DFT results

According to r²SCAN, La2NiIr2 in Immm has a permittivity at 633 nm (ε1) of 0.55 and a permittivity at 633 nm (ε2) of 27.
According to r²SCAN, La6InSn in P4/mmm has a permittivity at 633 nm (ε1) of -9.7 and a permittivity at 633 nm (ε2) of 21.
According to r2SCAN+rVV10, RbCuZrTe₂S in Cmcm has a permittivity at 633 nm (ε1) of 13 and a permittivity at 633 nm (ε2) of 6.4.
At the r²SCAN level, YAg8Ga4 in I4/mmm shows a permittivity at 633 nm (ε1) of -16 and a permittivity at 633 nm (ε2) of 21.
According to r²SCAN, Pd₉CuIn₂ in P4/mmm has a permittivity at 633 nm (ε1) of -9.5 and a permittivity at 633 nm (ε2) of 19.
According to r²SCAN, Y₆Ir₅Zn in Immm has a permittivity at 633 nm (ε1) of -6.4 and a permittivity at 633 nm (ε2) of 9.6.
According to r²SCAN, Y₄GaSe₃ in Cmmm has a permittivity at 633 nm (ε1) of 0.53 and a permittivity at 633 nm (ε2) of 8.4.
At the r²SCAN level, Ba₂Ga₂Al in C2/m shows a permittivity at 633 nm (ε1) of 5.3 and a permittivity at 633 nm (ε2) of 22.